Simulation summary

| Formula | Symmetry | Method | Mean energy of the longitudinal polar phonons [meV] |
|---|---|---|---|
| 14H-SiC | P3m1, no. 156 | r2SCAN | 121 |
| BaSrTi2N4 | P4mm, no. 99 | r2SCAN | 61 |
| Rb2Ba6Sb5HO | I4/mcm, no. 140 | r²SCAN+rVV10 and r²SCAN | 19 |
| Ba2GeS4 | Pnma, no. 62 | r²SCAN+rVV10 and r²SCAN | 23 |
| Sc2Zr8O19 | P-4m2, no. 115 | r2SCAN | 71 |
| In2GeS4 | Pnma, no. 62 | r2SCAN | 34 |
| Ho3CuSnS7 | P6_3, no. 173 | r2SCAN | 32 |
| LiBeN | P2_1/c, no. 14 | r2SCAN | 95 |
| Ca3BN3 | P4/mmm, no. 123 | r2SCAN | 59 |
| half-Heusler ScPtSb | F-43m | r2SCAN | 24 |
| TbBi2O4Cl | P4/mmm | r2SCAN | 47 |